Simulation summary

Crystal, Symmetry, Case, Theory, Remark, Result
YCoAl11, C2/m, -, DFT (r2SCAN), -, hull distance 74 meV atom⁻¹; E_coh 3.91 eV atom⁻¹; Fermi-level density of states 0.42 per eV per atom; unrenormalised electronic heat capacity coefficient 13.0 mJ/(mol K²); density ρ 3.49 g/cm³
L10 CoPt, P4/mmm, -0.5% uniaxial strain along [001], PBEsol+DMFT, -, Sommerfeld coefficient γ 36.26 mJ/(mol K²)
Pd₈Ga, "I4/mmm, no. 139", -, PBEsol+DMFT, -, Sommerfeld coefficient γ 25.200 mJ/(mol K²)
LaRhNiSnSb, "P4/nmm, no. 129", biaxially strained by -3% in the (100) plane, PBEsol+DMFT, -, Sommerfeld coefficient γ 8.360 mJ/(mol K²)
Ca₂MgPd₄As₃, "P-4m2, no. 115", -, DFT (r2SCAN), -, hull distance 64 meV atom⁻¹; E_coh 3.92 eV atom⁻¹; Fermi-level density of states 0.47 per eV per atom; unrenormalised electronic heat capacity coefficient 11.1 mJ/(mol K²); density ρ 6.60 g/cm³
SiAlPOx glass (Si:Al:P = 84:10:6), -, -, r²SCAN+rVV10, a learned potential made the glass; the cells have voids, vibrational contribution to the entropy at 300 K 1.68 k_B per atom; phonon zero-point energy 104 meV atom⁻¹
Ba₄PdAg₃, "Pmm2, no. 25", -, DFT (r2SCAN), -, hull distance 8 meV atom⁻¹; E_coh 2.95 eV atom⁻¹; Fermi-level density of states 0.72 per eV per atom; unrenormalised electronic heat capacity coefficient 13.60 mJ/(mol K²); density ρ 5.84 g/cm³
Cu9In4 with Ni on 7 of 36 Cu sites and Sb on 3 of 16 In sites, -, -, DFT (r2SCAN), -, volume change on formation from the elements -11.9 %; enthalpy of formation from the elements -0.0415 eV/atom; energy above the convex hull of competing phases 0.060 eV/atom